Computed values

At the LDA level, orthorhombic Cs3HF2 (Immm) shows a cell volume (12 atoms) of 306.1 Å³ and a volume per atom of 25.51 Å³.
At the MACE-MPA-0 (machine-learned potential) level, Ni2Cu4In7Sn (Pm) shows a conventional cell volume of 280.7 Å³ and a number of atoms in the cell of 14.
At the HSE06+D3 level, anti-CdCl2-type dicesium oxide shows a cell volume V (hexagonal axes, 9 atoms) of 299.8 Å³.
According to r²SCAN+SOC, orthorhombic RhIrSr2N2 (Pmmm) has a unit cell volume of 111.0 Å³ and a number of formula units Z of 1.
At the HSE12s level, tetragonal InBSb2 (P-4m2) shows a unit cell volume (8 atoms) of 203.7 Å³ and a volume per atom of 25.47 Å³.
According to GGA-PBE, rhombohedral TiPbLa2O6 (R-3) has a unit cell volume (hexagonal axes, Z = 3) of 461.4 Å³ and a volume per atom of 15.38 Å³.
At the SevenNet-l3i5 (machine-learned potential) level, SnSi3C2Ge2 (Pm) (remark: doubtful: it relaxed to a cell whose proportions differ from the given one's by over 8%) shows a conventional cell volume of 135.1 Å³, a number of atoms in the cell of 8 and a volume per atom of 16.89 Å³.
At the MS2 level, hexagonal ZnCdNa2P2 (P-6m2) shows a conventional cell volume of 127.6 Å³, a number of formula units Z of 1 and a volume per atom of 21.26 Å³.
According to LDA, monoclinic Sc2AlN3 (C2/m) has a volume of the unit cell (Z = 4) of 241.2 Å³.
At the r²SCAN level, hexagonal NiCo4Y (P6/mmm) shows a cell volume of 164.4 Å³ and a number of atoms in the cell of 12.
At the GGA-PBE level, orthorhombic strontium hafnium oxide (Cmcm) shows a cell volume V (Z = 8) of 556.0 Å³.
According to WC, orthorhombic Cd2Ca2SbAsI2 (Fmm2) has a volume of the unit cell of 1259 Å³ and a number of atoms in the cell of 32.
At the r²SCAN level, orthorhombic NiWB2 (Pnma) shows a unit cell volume of 145.3 Å³ and a number of atoms in the cell of 16.
At the rev-vdW-DF2 level, trigonal ordered In0.5Ga0.5Se0.5Te0.5 (P3m1) shows a unit cell volume (8 atoms) of 243.4 Å³.
At the MS-PBEl level, tetragonal GaV2Ta (P4/mmm) shows a unit cell volume of 59.05 Å³ and a number of atoms in the cell of 4.
At the r²SCAN level, YNb2Si2 (I4/mmm) shows a unit cell volume of 188.4 Å³, a number of atoms in the cell of 10 and a volume per atom of 18.84 Å³.
At the Stillinger-Weber (force field) level, orthorhombic HgCdTe2 (Pnma) shows a unit cell volume of 678.9 Å³, a number of formula units Z of 4 and a volume per atom of 42.43 Å³.
According to r²SCAN+rVV10, hexagonal MoWS4 (P-6m2) has a volume of the conventional unit cell of 108.4 Å³ and a number of formula units Z of 1.
According to PET-OMat-S (machine-learned potential), orthorhombic Pb4SrS5 (Immm) has a conventional cell volume (Z = 2) of 546.1 Å³.
According to r²SCAN, rhombohedral Hf2Sc3N5 (R-3m) has a unit cell volume (hexagonal axes, Z = 3) of 343.5 Å³.
According to GGA-PBE, monoclinic ordered PtPdGe0.5Si1.5 (Pm) has a unit-cell volume (8 atoms) of 125.0 Å³.
According to GGA-PBEsol, orthorhombic Al2InAs2Sb (Imm2) has a cell volume (12 atoms) of 317.3 Å³.
At the r²SCAN level, monoclinic CsVO5Se (P21) shows a unit cell volume of 593.6 Å³, a number of formula units Z of 4 and a volume per atom of 18.55 Å³.
According to r²SCAN, rhombohedral YTlS2 (R-3m) has a cell volume V (hexagonal axes) of 314.6 Å³, a number of atoms in the cell of 12 and a volume per atom of 26.21 Å³.
At the GGA-PBEsol level, FeCo (Amm2) (remark: doubtful) shows a cell volume V (Z = 6) of 119.6 Å³.
At the BEEF-vdW level, monoclinic ZrSnNa2Se4 (P2/m) shows a volume of the conventional unit cell of 205.9 Å³ and a number of atoms in the cell of 8.
According to r²SCAN, VCoCuAl4 (P4/mmm) has a cell volume of 98.28 Å³ and a number of formula units Z of 1.
According to r²SCAN+rVV10, rhombohedral Na2TeCl6 (R-3) has a cell volume (hexagonal axes, 27 atoms) of 706.9 Å³.
At the r²SCAN level, orthorhombic ZnAg2F5 (Cmcm) shows a cell volume (Z = 4) of 493.2 Å³.
At the WC level, monoclinic InLiMg2Se4 (Cm) shows a volume of the conventional unit cell of 422.7 Å³, a number of atoms in the cell of 16 and a volume per atom of 26.42 Å³.
According to r²SCAN, tetragonal GaScAg2S4 (I-4) has a conventional cell volume of 365.8 Å³ and a number of atoms in the cell of 16.
At the r²SCAN+U level, orthorhombic MoLi2O2F (Cmc21) shows a unit cell volume of 233.0 Å³ and a number of atoms in the cell of 24.